| compound | space group | case | functional | result |
|---|---|---|---|---|
| Hf5Ti2CuAl | Cmmm | partner: MgO(001) | r2SCAN meta-GGA | work of adhesion to MgO(001) by r2SCAN 1.87 J/m² |
| Al4Ga4P3As5 | Cm, #8 | in the In4Al4P3As5 lattice | r2SCAN meta-GGA | lowest optical phonon at the zone centre (negative if imaginary) 63.71 cm⁻¹ |